Calculated properties

At the DFT-r2SCAN level, trigonal Ag-Cu-Al compound Ag2CuAl9 in P-3m1 shows a unit cell volume (12 atoms) of 190.8 Å³. According to TM, rhombohedral LaC3O6H3 in R3m has a unit cell volume (hexagonal axes, Z = 3) of 410.7 Å³ and a volume per atom of 10.53 Å³. At the DFT-HSE06 level, RuRhAu2 in F222 shows a unit-cell volume of 244.6 Å³ and a number of atoms in the cell of 16. According to rigid-ion Morse (force field), orthorhombic GeTi2O6 in C222 has a unit-cell volume of 332.5 Å³ and a number of formula units Z of 2. At the optB88-vdW level, CuAlSe2 in C2 shows a volume of the unit cell (Z = 2) of 177.3 Å³ and a volume per atom of 22.16 Å³. According to DFT-r2SCAN, rhombohedral tantalum tungsten carbide (Ta3WC3) in R3m has a unit cell volume (hexagonal axes) of 252.2 Å³ and a number of formula units Z of 3. At the r²SCANh level, hexagonal Lu-Sn compound Lu5Sn3 in P63/mcm shows a volume of the unit cell of 419.5 Å³ and a number of atoms in the cell of 16. At the DFT-HSE06 level, HfO2 in Pca21 shows a unit-cell volume (12 atoms) of 131.3 Å³ and a volume per atom of 10.94 Å³. According to DFT-PBEsol, hexagonal niobium silver tin carbide (Nb4AgSnC2) in P-6m2 has a unit cell volume (8 atoms) of 121.4 Å³ and a volume per atom of 15.17 Å³. At the MACE-MPA-0 (machine-learned potential) level, trigonal magnesium cadmium zinc oxide (Mg3CdZn2O6) in P3m1 shows a volume of the conventional unit cell of 155.4 Å³ and a number of formula units Z of 1. According to PET-MAD-S 1.6+D3(BJ) (machine-learned potential), trigonal indium gallium aluminum antimonide (InGa2Al3Sb6) in P3m1 has a volume of the conventional unit cell (12 atoms) of 356.5 Å³. At the DFT (LDA) level, tetragonal Ac2O2BrCl in P4mm shows a volume of the unit cell of 126.5 Å³, a number of formula units Z of 1 and a volume per atom of 21.09 Å³. At the r²SCAN+D3 level, rhombohedral Tl3AsSe3 in R3m shows a cell volume (hexagonal axes, Z = 3) of 608.8 Å³ and a volume per atom of 28.99 Å³. At the PET-OMat-S (machine-learned potential) level, hexagonal Nb-Au compound Nb4Au3 in P6/mmm shows a unit cell volume (Z = 1) of 127.3 Å³ and a volume per atom of 18.19 Å³. According to DFT-PBEsol, rhombohedral Sr2AgO2Cl in R-3m has a unit cell volume (hexagonal axes, 18 atoms) of 390.8 Å³. At the r²SCAN+SOC level, rhombohedral barium calcium fluoride (BaCaF2) in R-3m shows a unit cell volume (hexagonal axes, 12 atoms) of 315.7 Å³. At the revTPSS level, tetragonal LaScOSe2 in P4/nmm shows a cell volume V of 221.6 Å³ and a number of atoms in the cell of 10. At the GFN1-xTB (tight binding) level, Pt in Fm-3m shows a volume of the conventional unit cell of 69.21 Å³, a number of atoms in the cell of 4 and a volume per atom of 17.30 Å³. According to rigid-ion Morse (force field), 3R-ScCuO2 has a unit-cell volume (hexagonal axes, Z = 3) of 152.7 Å³ and a volume per atom of 12.72 Å³. According to DFT-PBEsol, orthorhombic Mg10SeSTe8 in C222 has a volume of the unit cell of 1253 Å³, a number of formula units Z of 2 and a volume per atom of 31.32 Å³. At the PET-MAD-S 1.6 (machine-learned potential) level, NaBiW2O8 in C2/m shows a cell volume V (48 atoms) of 639.2 Å³. According to LAK, tetragonal yttrium ruthenium germanide (YRu2Ge2) in I4/mmm has a volume of the unit cell of 183.0 Å³, a number of formula units Z of 2 and a volume per atom of 18.30 Å³. At the MS1 level, orthorhombic In2Al2NAs3 in Pmm2 shows a cell volume V (8 atoms) of 174.7 Å³. At the DFT-PBEsol level, cubic palladium thallium bromide (PdTl2Br6) in Fm-3m shows a unit cell volume of 1029 Å³ and a number of atoms in the cell of 36.